{"compound": "Ag3FeV2O8", "space_group": "C2/c", "method": "DFT-HSE06", "total magnetic moment [μB per formula unit]": 0.00}
{"compound": "AgIr3S6", "space_group": "C2/m", "method": "DFT-HSE06", "net magnetic moment [μB per formula unit]": 0.00}
{"compound": "MnRh2Al4", "space_group": "R-3m", "method": "DFT-r2SCAN", "magnetic moment per formula unit [μB]": 0.00}
{"compound": "CrHfO5", "space_group": "I212121", "method": "r2SCAN+rVV10", "magnetic moment [μB per formula unit]": 0.00}
{"compound": "Ca14CuHgO16", "space_group": "Pmmm", "method": "r2SCAN+U", "total magnetic moment [μB/formula unit]": 0.00}
{"compound": "TlMnBr3", "space_group": "Pnma", "method": "HSEsol", "total magnetization per formula unit [μ_B]": 0.00}
{"compound": "Nb4Mo3Ru", "space_group": "Pmmm", "method": "DFT-r2SCAN", "total spin moment [μB/formula unit]": 0.00}
{"compound": "CsK2MnH6", "space_group": "I4/mmm", "method": "DFT-r2SCAN", "total magnetization per formula unit [μ_B]": 0.00}
{"compound": "NpFe4Al8", "space_group": "I4/mmm", "method": "DFT-r2SCAN", "remark": "the magnetic order is undecided", "net magnetic moment [μB/formula unit]": 3.63}
{"compound": "LiAgS", "space_group": "C2/m", "method": "r2SCAN+rVV10", "magnetic moment [μB/formula unit]": 0.00}
{"compound": "PuTcB4", "space_group": "Pbam", "method": "DFT-r2SCAN", "total spin moment [μB/formula unit]": 0.00}
{"compound": "CsCdP3O9", "space_group": "Pnma", "method": "DFT-r2SCAN", "magnetic moment per formula unit [μB]": 0.00}
{"compound": "LaGdPt2Bi2", "space_group": "P-4m2", "method": "DFT-HSE06", "remark": "another spin order may be lower", "total magnetic moment [μB/formula unit]": 7.12}
{"compound": "Ba4Al6O13", "space_group": "R32", "method": "DFT-r2SCAN", "magnetic moment [μB/formula unit]": 0.00}
{"compound": "MnF3", "space_group": "Pm-3m", "method": "DFT-PBE", "net magnetisation [μB per formula unit]": 4.0}
{"compound": "U3HfSb5", "space_group": "P63/mcm", "method": "r2SCAN+rVV10", "net magnetic moment [μB/formula unit]": 0.00}
{"compound": "KBa3CuO4", "space_group": "I4mm", "method": "DFT-PBE", "magnetic moment per formula unit [μB]": 0.00}
{"compound": "RbMnBiCl6", "space_group": "P312", "method": "TASK", "remark": "another spin order may be lower", "total spin moment per formula unit [μB]": 5.00}
{"compound": "Co5Pt6Cu", "space_group": "Cmmm", "method": "DFT-r2SCAN", "net moment per formula unit [μB]": 12.64}
{"compound": "Zr2Ti3In3", "space_group": "Immm", "method": "DFT-r2SCAN", "total spin moment [μB per formula unit]": 0.00}
{"compound": "Ta4TiC2N3", "space_group": "P3m1", "method": "DFT-r2SCAN", "remark": "another spin order may be lower", "magnetic moment [μB/formula unit]": 0.69}
{"compound": "LaSbS3", "space_group": "P21/m", "method": "r2SCANh", "magnetic moment per formula unit [μB]": 0.00}
{"compound": "PbAl2Br8", "space_group": "C2/m", "method": "r2SCAN+rVV10", "net magnetic moment [μB/formula unit]": 0.00}
{"compound": "La3TiN4", "space_group": "Pmn21", "method": "DFT-r2SCAN", "magnetic moment [μB per formula unit]": 0.79}